Calculated properties

Compound, Space group, Method, Result
Tm5Ni2Bi, I4/mcm, r2SCAN meta-GGA, cell volume V (Z = 4) 753.6 Å³
cubic ReO3, -, PET-OMAD-S (machine-learned potential), cell volume V 52.65 Å³; number of atoms in the cell 4; volume per atom 13.16 Å³
2H-WTe2, P63/mmc, rVV10, cell volume V 159.8 Å³; number of atoms in the cell 6
AgYSi, "P-62m, hexagonal", r2SCAN meta-GGA, cell volume V 180.0 Å³; number of atoms in the cell 9
α-CO, "P2_13, cubic", DFT-LDA, cell volume V 135.8 Å³; number of formula units Z 4
Sn4MgSr3Ba4, "Pm, monoclinic", PET-OMat-S (machine-learned potential), cell volume V (12 atoms) 477.6 Å³
Sc2HfTiIr3, Cm, PET-MAD-S 1.6 (machine-learned potential), cell volume V (14 atoms) 256.3 Å³; volume per atom 18.31 Å³
AgNO3, R-3c, r2SCAN meta-GGA, cell volume V (hexagonal axes) 392.7 Å³; number of atoms in the cell 30
Hf4S2Se3Te3, "P3m1, trigonal", PBE+D3(BJ), cell volume V (12 atoms) 301.8 Å³
Sn3HfO8, "Pmmm, orthorhombic", r2SCAN meta-GGA, cell volume V 293.3 Å³; number of atoms in the cell 24
Sn2SiGeO8, "I-4m2, tetragonal", SevenNet-l3i5+D3(BJ) (machine-learned potential), cell volume V (24 atoms) 270.3 Å³
Ni4CoSc5, "P4/mmm, tetragonal", MACE-MPA-0 (machine-learned potential), cell volume V (10 atoms) 158.5 Å³; volume per atom 15.85 Å³